{"compound": "FeHPO3", "space_group": "P-1", "method": "r²SCAN+U", "remark": "the magnetic order is undecided", "magnetic moment [μB per formula unit]": 0.00}
{"compound": "tetragonal U2SbN2", "space_group": "I4/mmm, No. 139", "method": "r²SCAN", "total spin moment per formula unit [μB]": 3.0}
{"compound": "orthorhombic TiRuGe", "space_group": "Ima2, No. 46", "method": "PBEsol", "net moment per formula unit [μB]": 0.00}
{"compound": "CdCrB3O7", "space_group": "Cmme", "method": "r²SCAN", "magnetic moment per formula unit [μB]": 0.00}